Calculated properties

trigonal LiPtTeO6 in P-31c, trigonal
functional: r²SCAN
total magnetic moment per atom: 0.1 μB per atom

monoclinic Sr2InNpS6 in P21/c, monoclinic
functional: r²SCAN+rVV10
total magnetic moment per atom: 0.2 μB per atom

hexagonal IrNi5 in P-62m, hexagonal, ε_biax = +0.75% in the (0001) plane
functional: rMS-RPBEl
total magnetic moment per atom: 0.7 μB per atom

tetragonal FeCo3Al2 in P4/mmm, tetragonal
functional: r²SCAN
total magnetic moment per atom: 0.9 μB per atom

BiO(NO3) in Cmme
functional: optB86b-vdW
total magnetic moment per atom: 0.0 μB per atom

orthorhombic Zr6CuAu2 in Fmmm, orthorhombic
functional: GGA-PBEsol
total magnetic moment per atom: 0.0 μB per atom

monoclinic CoCr2Se4 in C2/m, monoclinic
functional: HSE
total magnetic moment per atom: 1.0 μB per atom

hexagonal Pt2B in P63/mmc, hexagonal
functional: rev-vdW-DF2
total magnetic moment per atom: 0.0 μB per atom

Ag2MnGeS4 in I-42m
functional: r²SCAN
total magnetic moment per atom: 0.0 μB per atom

orthorhombic PaIBr2 in Imm2, orthorhombic
functional: r²SCAN+rVV10
total magnetic moment per atom: 0.0 μB per atom

Lu5Zr2TiN8 in P-3m1
functional: r²SCAN
total magnetic moment per atom: 0.0 μB per atom

monoclinic MgMn2Hg2Te5 in Cm, monoclinic, ferromagnetic (010) planes stacked antiferromagnetically
functional: GGA-PBEsol
total magnetic moment per atom: 0.0 μB per atom

trigonal Sb2Se in P-3m1, trigonal
functional: r²SCAN+rVV10
total magnetic moment per atom: 0.0 μB per atom

Y12Fe3In2 in I4/mmm
functional: r²SCAN
total magnetic moment per atom: 0.0 μB per atom

C7H10CuO10 in P-1
functional: r²SCAN+rVV10
total magnetic moment per atom: 0.0 μB per atom

monoclinic Cs2YPuS4 in P2/m, monoclinic
functional: r²SCAN+rVV10
total magnetic moment per atom: 0.6 μB per atom